DFT results

formula & symmetry & theory & result \\
\hline
CrGaV$_{2}$O$_{8}$ & No. 12 & SevenNet-l3i5 (machine-learned potential) & volume of the conventional unit cell 293.5 Å³; number of formula units Z 2 \\
LuMn4Cu3O12 & Im-3 & SevenNet-0 (machine-learned potential) & volume of the conventional unit cell 400.5 Å³; number of atoms in the cell 40 \\
Cs$_{2}$CuAsBr$_{6}$ & No. 225 & SevenNet-0 (machine-learned potential) & volume of the conventional unit cell (Z = 4) 1283 Å³ \\
CaPtO$_{3}$ & No. 182 & GGA-PBEsol & volume of the conventional unit cell 135.7 Å³; number of formula units Z 2 \\
SrRuTeO6 & P312 & r2SCAN+rVV10 & volume of the conventional unit cell 125.8 Å³; number of formula units Z 1 \\
BiCl3 & Pmmn & r2SCAN+D3(BJ) & volume of the conventional unit cell 225.7 Å³; number of formula units Z 2 \\
Zr3Ag & P63/mmc & r2SCAN+rVV10 & volume of the conventional unit cell (Z = 2) 169.7 Å³; volume per atom 21.21 Å³ \\
C49-titanium disilicide & - & MACE-MPA-0 (machine-learned potential) & volume of the conventional unit cell 171.7 Å³; number of atoms in the cell 12 \\
CaAuAs & No. 194 & GGA-PBEsol & volume of the conventional unit cell 130.9 Å³; number of atoms in the cell 6 \\
HgZn$_{3}$Se$_{4}$ & No. 115 & HSEsol & volume of the conventional unit cell 189.9 Å³; number of formula units Z 1; volume per atom 23.74 Å³ \\
Na$_{2}$AgBi & No. 63 & r²SCAN & volume of the conventional unit cell 438.4 Å³; number of atoms in the cell 16 \\
tin selenide (SnSe) & No. 139 & rev-vdW-DF2 & volume of the conventional unit cell (8 atoms) 230.9 Å³ \\